| crystal | symmetry | system | theory | remark | result |
|---|---|---|---|---|---|
| BaSr3PBr5 | Imm2, #44 | - | optB88-vdW | doubtful: it includes the strain energy of another functional's geometry | ΔE_f -2.4 eV atom⁻¹ |
| CaCuAs | P63/mmc, #194 | - | HSE06 + spin-orbit coupling | - | undoped thermopower at room temperature with ∇T along a 569 μV K⁻¹; undoped thermopower at 600 K with ∇T along a 284 μV K⁻¹; undoped thermopower at 900 K with ∇T along a 200 μV K⁻¹; thermoelectric power of the undoped crystal parallel to the c axis at room temperature -277 μV K⁻¹; thermoelectric power of the undoped crystal parallel to the c axis at 600 K -229 μV K⁻¹; thermoelectric power of the undoped crystal parallel to the c axis at 900 K -201 μV K⁻¹ |
| Fm-3m CaF2(110) on Pnnm RuSb2(110), fit 2 | - | - | r²SCAN+rVV10 | - | ideal work of separation (W_sep) 0.330 J/m2; d_min (film–substrate) 2.18 Å; potential step due to the interface dipole -1.01 eV |
| SnO | Pca21, #29 | at 2 GPa | rVV10 | without LO-TO splitting | maximum zone-center phonon frequency (no LO-TO splitting) 475 cm-1 |